## MgFe2O4 in Imma
PBE results
spin contribution to the Fe magnetic moment: 3.46 μB
experimental value: MgFe2O4 (spinel, Fd-3m): ordered moment = 2.48 μB (for Fe, Fe3+ on octahedral B site, 14 mol% Mg on A sites, neutron diffraction)